Simulation summary

formula	space group	case	functional	remark	result
Cu<sub>2</sub>GeS<sub>3</sub>	P31m	-	SOGGA	-	DOS within ~0.4 eV of E<sub>F</sub> 0.384 states/eV per atom
NbMn<sub>2</sub>Ga	Fm-3m	spins antiparallel between neighbouring (001) planes	AM05	-	DOS within ~0.4 eV of E<sub>F</sub> 1.378 states/eV per atom; maximum site-projected spin moment 0.000 Bohr magnetons
NbNiGe	Pnma	biaxial ε<sub>∥</sub> = -2%, (001) plane	r²SCAN	-	DOS within ~0.4 eV of E<sub>F</sub> 0.597 states/eV per atom; E<sub>strained</sub> − E<sub>unstrained</sub> 12.59 meV per atom; ⟨σ<sub>∥</sub>⟩ (tension positive) -7.089 GPa
La3Ni2N3P2	I4/mmm	neutral N vacancy (next to 1 P), 50-atom cell	r²SCAN	-	DOS within ~0.4 eV of E<sub>F</sub> 0.283 states/eV per atom
NbAu<sub>4</sub>	C2/m	-	HISS	-	DOS within ~0.4 eV of E<sub>F</sub> 0.507 states/eV per atom
MnIr<sub>4</sub>	I4/m	-	HSE	not the ground state	DOS within ~0.4 eV of E<sub>F</sub> 0.571 states/eV per atom; spin polarization ratio near the Fermi energy 20.68 %; maximum site-projected spin moment 4.100 Bohr magnetons
Hf4S5Se2Te	Cm	neutral Hf vacancy (next to 3 S, 1 Se and 2 Te), 24-atom cell	HSE06+D3(BJ)	doubtful: the average over energy may be far from the value at the Fermi level itself, and can even change the other way	DOS within ~0.4 eV of E<sub>F</sub> 0.004 states/eV per atom
Y<sub>7</sub>LuAsP<sub>3</sub>Te<sub>4</sub>	Cm	near configuration	GGA-PBEsol	-	DOS within ~0.4 eV of E<sub>F</sub> 0.346 states/eV per atom
Y<sub>3</sub>BiTe<sub>2</sub>	C2/m	La-for-Y substitution (site 2 of 2), 1-in-15 replacement	HSE	-	DOS within ~0.4 eV of E<sub>F</sub> 0.387 states/eV per atom
Hf3ZrCo4Ni4Zn4	P-43m	-	r²SCAN+rVV10	-	DOS within ~0.4 eV of E<sub>F</sub> 0.673 states/eV per atom; mixing enthalpy with respect to F-43m ZrCoNiZn and F-43m HfCoNiZn 0.422 meV per atom
CoGe	Pnma	keeping the CoSi lattice	HSE	-	DOS within ~0.4 eV of E<sub>F</sub> 0.155 states/eV per atom; spin polarization ratio near the Fermi energy 8.54 %; highest Γ-point phonon frequency of the simulation cell 393.4 cm⁻¹; maximum site-projected spin moment 0.715 Bohr magnetons
Sc<sub>3</sub>TiN<sub>4</sub>	P2/c	keeping the Sc<sub>3</sub>CrN<sub>4</sub> lattice	optPBE-vdW	-	DOS within ~0.4 eV of E<sub>F</sub> 0.225 states/eV per atom
Li2CuAs	P-3m1	neutral Cu vacancy, 32-atom cell	HSE	-	DOS within ~0.4 eV of E<sub>F</sub> 0.087 states/eV per atom
Si<sub>11</sub>C	P-4m2	-	GFN1-xTB (tight binding)	-	DOS within ~0.4 eV of E<sub>F</sub> 0.075 states/eV per atom
YScGa	P4/nmm	Sm-for-Y substitution, 1-in-8 replacement	PBEsol+SOC	doubtful: the cells may be in different spin or electronic states, so their differences needn't come from the stated change	DOS within ~0.4 eV of E<sub>F</sub> 1.368 states/eV per atom; net μ<sub>spin</sub> per cell 12.9 Bohr magnetons
Hf5Zn	P4/mmm	-	vdW-DF3-opt1	-	DOS within ~0.4 eV of E<sub>F</sub> 1.097 states/eV per atom
LaTaGe	P4/nmm	-	r²SCAN	-	DOS within ~0.4 eV of E<sub>F</sub> 0.690 states/eV per atom
Y<sub>8</sub>GaSb<sub>3</sub>Te<sub>4</sub>	R-3m	Pb-for-Sb substitution, 1-in-6 replacement	GGA-PBEsol	-	DOS within ~0.4 eV of E<sub>F</sub> 0.319 states/eV per atom
Hf3ZrN	Pm-3m	O substituting for N, 1 in 8	r²SCAN-L	-	DOS within ~0.4 eV of E<sub>F</sub> 0.842 states/eV per atom